We ran r²SCAN on hexagonal AuTi₅Sb₃ (P6₃/mcm) and found that its shear modulus of elasticity is 68.5 GPa, its elastic modulus is 174 GPa, its Poisson's ratio is 0.27, its density is 8.07 g/cm^3, its bulk modulus B is 128 GPa and its elastic anisotropy (universal index) is 0.16. When orthorhombic SnGaPtCa (Cmc2₁) is calculated with r²SCAN, the ratio of absorption cross-section to particle volume for a small sphere suspended in water at wavelengths of 400 to 700 nm is 17 μm²/μm³ and the ratio of absorption cross-section to particle volume for a small sphere suspended in water at wavelengths of 700 to 1350 nm is 6.8 μm²/μm³. When orthorhombic V₂O₅ (Pnma) is calculated with r2SCAN+rVV10, the single-crystal elastic constant C11 is 30.1 GPa, the single-crystal elastic constant C12 is 17.5 GPa, the single-crystal elastic constant C13 is 11.1 GPa, the single-crystal elastic constant C22 is 92.6 GPa, the single-crystal elastic constant C23 is 28.3 GPa and the single-crystal elastic constant C33 is 34.9 GPa. We ran r²SCAN on tetragonal Mo₂GeB₂ (I-4m2) and found that its density is 8.45 g/cm^3, its ΔE vs. competing phases is 193 meV atom⁻¹, its cohesive energy (E_coh) is 5.73 eV/atom and its electronic DOS g(E_F) is 0.40 per eV per atom. We ran r²SCAN on orthorhombic Pd₂Co (Immm) and found that its avg. Im ε_inter for λ from 800 to 2500 nm is 34. We ran r2SCAN+rVV10 on Pm-3m ScRh3(110) on R3c BiFeO3(11-20) and found that its shortest interfacial contact distance is 2.02 angstrom and its dipole-induced potential shift at the interface is -1.42 eV. We ran HSE on the (110) surface of Sr2SiO3Cl2 (I4/m) (ending in half a plane of Cl over 2 O, from the bulk band edges) and found that its E_vac − E_VBM is 8.28 eV. When SrGa₄(103) (I4/mmm) on top of HfTe₂(0001) (P-3m1) is calculated with r2SCAN+rVV10, the W_sep is 0.56 J m-2, the shortest interfacial contact distance is 2.78 angstrom and the contact potential difference Φ(SrGa₄) − Φ(HfTe₂) is -0.86 eV. We ran r²SCAN on tetragonal IrNi₁₂Ge₃ (P4/mmm) (remark: metallic, and in good metals electrons carry most of the heat) and found that its bulk-to-shear modulus ratio is 2.39, its longitudinal sound velocity is 5.72 km s⁻¹, its transverse wave speed c_T is 2.96 km s⁻¹, its average elastic wave velocity v_m is 3.32 km s⁻¹, its Debye temperature θ_D is 441 K and its κ_ph,min is 1.3 W/mK. When Ca2Mg3Pt2Ga (Cm) is calculated with r²SCAN, the Ca 3d partial density of states at the Fermi level per eV per Ca atom is 0.48, the Pt 5d partial density of states at the Fermi level per eV per Pt atom is 0.19, the Ga 4s partial density of states at the Fermi level per eV per Ga atom is 0.054 and the Ga 4p partial density of states at the Fermi level per eV per Ga atom is 0.84. When orthorhombic ZnRh₅B₂ (Immm) is calculated with r²SCAN, the Rh 4d partial density of states at the Fermi level per eV per Rh atom is 0.93, the Zn 3d partial density of states at the Fermi level per eV per Zn atom is 0.017 and the B 2p partial density of states at the Fermi level per eV per B atom is 0.14. When monoclinic C₇H₁₀O₅ (P2₁) is calculated with r2SCAN+rVV10, the mean Bader basin volume V_Bader of C is 6.6 Å^3, the mean Bader basin volume V_Bader of H is 5.1 Å^3 and the mean Bader basin volume V_Bader of O is 15.0 Å^3. We ran r2SCAN+rVV10 with HSE06 band edges on Fe on Mg's site in Mg3Sb2 (P-3m1) (site 2d at 1/3 2/3 0.37) (remark: further charges may be stable) and found that its trap level E_t − E_v (0/+1) is 0.09 eV, its trap depth E_c − E_t (0/+1) is 0.53 eV, its trap level E_t − E_v (-1/0) is 0.51 eV and its trap depth E_c − E_t (-1/0) is 0.11 eV. We ran r2SCAN+U on orthorhombic CrMgO₄ (Cmcm) and found that its bulk modulus B is 72 GPa. We ran r2SCAN+rVV10 on triclinic C₁₃H₁₀Ag₃As₂NO₅ (P-1) and found that its energy above the convex hull is 316 meV atom⁻¹, its cohesive energy (E_coh) is 4.82 eV/atom and its density is 3.10 g/cm^3. We ran r2SCAN + spin-orbit coupling on electrons in AgInTe2 (I-42d) (remark: The undoped crystal's own electrons and holes change the coefficient by 10 μV/K or more up to 10¹⁸ per cm³ at 900 K, and the second set's often at heavier doping and lower temperature too. Those values hang on the gap, and on giving electrons and holes the same relaxation time. r2SCAN usually makes a gap too narrow. HSE06 gives these bands a gap of 0.79 eV) and found that its thermoelectric power at 300 K and a carrier density of 1e+18 cm⁻³ is -153 uV/K and its thermoelectric power at 300 K and a carrier density of 1e+19 cm⁻³ is -51 uV/K. When orthorhombic ThCuKSe₃ (Cmcm) is calculated with r2SCAN+rVV10, the hole effective mass along a is 0.52 m_0, the hole effective mass along [001] is 2.2 m_0 and the hole effective mass along the b axis is 17 m_0. We ran r²SCAN on the (110) surface of ErNiSn4 (Cmmm) (no spin) and found that its surface energy per unit area is 0.73 J m-2. When CuAu2Sb (Pmmm) is calculated with r²SCAN, the atomic volume is 20.2 Å^3/atom. When Ag4SiO4 (P42/n) is calculated with r²SCAN, the Ag root mean square displacement (1D RMSD) at 298 K is 0.139 angstrom, the Si root mean square displacement (1D RMSD) at 298 K is 0.104 angstrom and the O root mean square displacement (1D RMSD) at 298 K is 0.123 angstrom. When orthorhombic Ni₂W (Immm) (under biaxial strain of -1% in the (001) plane) is calculated with OFR2, the N(E) within ~0.2 eV of E_F is 0.590 states/eV per atom and the average v_F is 4.158 10⁵ m/s. We ran r2SCAN+rVV10 on a tetragonal TaAu₂AgTe₄(001) slab (P-42m) and found that its E_vac − E_VBM is 4.13 eV. When tetragonal ordered Hg₀.₈Zn₀.₂S (I-4m2) is calculated with vdW-DF-cx, the atomic volume is 24.0 Å^3/atom. We ran r²SCAN on tetragonal ordered Ta₀.₅Nb₀.₅Mo (P4/mmm) and found that its unscreened Drude plasma energy is 8.11 eV, its lowest plasmon frequency is 10.98 eV, its Q_LSP (−ε′/ε″) at 633 nm is 0.17, its opaque-surface solar absorptance α_sol is 33 %, its visible light transmittance of a 10 nm film is 23 % and its hyperbolic bandwidth is 0.00 eV.